First-principles data

PBE gives PtMnK4F12 (R-3m) a cell volume (hexagonal axes) of 899.8 Å³ and a number of atoms in the cell of 54.
r²SCAN+rVV10 predicts that Na6ZnBr6Cl2 (Fm-3m) has a cell volume of 1520 Å³ and a number of atoms in the cell of 60.
PBEsol predicts that L12 InPt3 (Pm-3m) has a cell volume (Z = 1) of 63.65 Å³.
r2SCAN gives AlCuPd3 (Cmcm) a cell volume (Z = 4) of 276.6 Å³ and a volume per atom of 13.83 Å³.
rev-vdW-DF2 predicts that Sr2Zn2In2Al3Ga (C2) has a cell volume of 462.2 Å³ and a number of atoms in the cell of 20.
MACE-MPA-0 (machine-learned potential) gives SnZnCdO4 (Pmma) a cell volume (Z = 2) of 187.3 Å³.
optB88-vdW gives zinc blende TaN (F-43m) a cell volume (Z = 4) of 107.9 Å³.
PBE predicts that GeO2 (P43212) has a cell volume (12 atoms) of 188.6 Å³.
MACE-MPA-0 (machine-learned potential) predicts that VTiC (R3m) has a cell volume (hexagonal axes) of 107.9 Å³ and a number of formula units Z of 3.
r2SCAN predicts that IrRh3V12 (Pmmm) has a cell volume (Z = 1) of 214.2 Å³.
rev-vdW-DF2 predicts that NiB (I41/amd) has a cell volume (16 atoms) of 128.3 Å³.
HSE06 gives PdSnSe2 (R-3m) a cell volume (hexagonal axes) of 252.0 Å³ and a number of atoms in the cell of 12.